Calculated properties

formula; space group; method; result
Ni₂AsS₂; P6₃/mmc; r2SCAN+rVV10; "S 3p electron count per atom (filled states) 4.5; normalized first moment of the occupied S 3p projected density of states about E_F -3.63 eV"
Ra2Yb(BO3)2; C2/m; DFT (r2SCAN); "Yb 5d electron count per atom (filled states) 0.9; normalized first moment of the occupied Yb 5d projected density of states about E_F -7.32 eV; normalized first moment of the occupied Yb 4f projected density of states about E_F -0.08 eV; B 2p electron count per atom (filled states) 1.0; normalized first moment of the occupied B 2p projected density of states about E_F -8.51 eV"
Cu₂Ag₅Au₄; P2/m; DFT (r2SCAN); "Cu 3d electron count per atom (filled states) 9.8; normalized first moment of the occupied Cu 3d projected density of states about E_F -2.50 eV; Ag 4d electron count per atom (filled states) 9.9; normalized first moment of the occupied Ag 4d projected density of states about E_F -4.62 eV; Au 5d electron count per atom (filled states) 9.8; normalized first moment of the occupied Au 5d projected density of states about E_F -4.56 eV"
La₂Mg₄NiPt; Amm2; DFT (r2SCAN); "La 5d electron count per atom (filled states) 2.7; normalized first moment of the occupied La 5d projected density of states about E_F -1.89 eV; La 4f electron count per atom (filled states) 0.2; normalized first moment of the occupied La 4f projected density of states about E_F -1.41 eV; Ni 3d electron count per atom (filled states) 9.0; normalized first moment of the occupied Ni 3d projected density of states about E_F -1.58 eV"
YMgPdIn; F4̄3m; DFT (r2SCAN); "In 5p electron count per atom (filled states) 2.7; normalized first moment of the occupied In 5p projected density of states about E_F -2.19 eV"
InMo2O7F; P2/c; DFT (r2SCAN); "O 2p electron count per atom (filled states) 4.7; DOS-weighted average of E − E_VBM over occupied O 2p states -2.25 eV; F 2p electron count per atom (filled states) 5.5; DOS-weighted average of E − E_VBM over occupied F 2p states -2.95 eV"
CdCoP₄O₁₂; C2/c; r2SCAN+U; "O 2p electron count per atom (filled states) 5.0; DOS-weighted average of E − E_VBM over occupied O 2p states -3.84 eV"
Sc₄In₃Ge; Pmm2; DFT (r2SCAN); "Ge 4s electron count per atom (filled states) 1.4; normalized first moment of the occupied Ge 4s projected density of states about E_F -8.60 eV; Ge 4p electron count per atom (filled states) 3.3; normalized first moment of the occupied Ge 4p projected density of states about E_F -2.59 eV"